{"compound": "In2Ge2ScGaTe6", "space_group": "C2, No. 5", "method": "r²SCAN", "volume of the unit cell [Å³]": 690.8, "number of formula units Z": 2}
{"compound": "La2Pt4ZnSi3", "space_group": "P-4m2, No. 115", "method": "r²SCAN", "unit-cell volume (10 atoms) [Å³]": 185.0}
{"compound": "Ba3Dy2P4S16", "space_group": "Pbcn, No. 60", "method": "LAK", "cell volume (Z = 4) [Å³]": 2593, "volume per atom [Å³]": 25.93}
{"compound": "Ge2BiSb3Te8", "space_group": "Cm", "method": "DFT-LDA", "cell volume [Å³]": 817.3, "number of formula units Z": 2}
{"compound": "Bi2Se3", "space_group": "P-3m1, No. 164", "method": "r²SCAN+D3(BJ)", "unit cell volume (5 atoms) [Å³]": 147.7, "volume per atom [Å³]": 29.54}
{"compound": "S7O", "space_group": "P21", "method": "r²SCAN+D4", "unit cell volume (16 atoms) [Å³]": 373.3}
{"compound": "C10H14MgN4O8", "space_group": "P-1, No. 2", "method": "PET-MAD-S 1.6+D3(BJ) (machine-learned potential)", "unit cell volume (37 atoms) [Å³]": 337.9}
{"compound": "Cu2GaBSe4", "space_group": "I-4, No. 82", "method": "r²SCAN+rVV10", "unit cell volume (16 atoms) [Å³]": 305.3}